r2SCAN predicts that HfZr2B6 (space group P6/mmm, hexagonal) has a nearest-neighbour B–B distance of 1.82 Å, a shortest Hf–B distance of 2.53 Å and a shortest Zr–B distance of 2.54 Å.

r2SCAN predicts that Sr2Cu3AuAs4 (space group P-4m2, tetragonal) has an As 4p electron count per atom (filled states) of 4.2 and an occupied As 4p band center relative to the Fermi level of -3.39 eV.

r2SCAN gives KZnIn6 (space group P4/mmm, tetragonal) a Zn quadrupolar coupling constant CQ (absolute value) of 0.257 MHz and a highest pure quadrupole resonance frequency of zinc of 0.077 MHz.

GW (G₀W₀@r²SCAN) gives SrCa2N2 (space group P-3m1, trigonal) a computed widest band gap in the vicinity of the Fermi level of 2.523 eV and a computed highest occupied to lowest unoccupied eigenvalue gap of 2.523 eV.

r2SCAN gives Ta7Nb2Rh2 (space group P-1) a plasma energy ħω_p of 3.47 eV, a Fermi velocity vF (rms) of 3.23 ×10⁵ m/s, a product of electrical resistivity ρ and carrier mean free path λ of 14.4 ×10⁻¹⁶ Ω m², a minimum plasma frequency of 3.30 eV, a largest intraband plasma frequency of 3.60 eV and a product of bulk resistivity and mean free path (ρ0λ) along the optimal axis of 13.5 ×10⁻¹⁶ Ω m².

r2SCAN predicts that LuZnAl (space group Imma, orthorhombic) (in the LaZnAl lattice) has an e-ph coupling constant of 0.513 and a conduction-electron mean free path at 300 K of 5.300 nm.

r²SCAN+U gives Ca2MnTiO6 (space group P21/c) a maximum sphere-projected spin moment of 2.56 Bohr magnetons, an avg. spin splitting (VBM − 1 eV to VBM) of 0.023 eV, an avg. spin splitting (CBM to CBM + 1 eV) of 0.010 eV and an energy by which the best altermagnetic configuration is favored over the best non-altermagnetic one of 0.4 meV per magnetic atom.

r2SCAN predicts that La6C2O3N (space group C2/m, monoclinic) has an elastic shear modulus of 63.1 GPa, an E-modulus of 161 GPa, a Poisson's ratio of 0.27, a ρ of 6.80 g/cm^3, a bulk modulus under hydrostatic loading of 118 GPa and an AU of 0.04.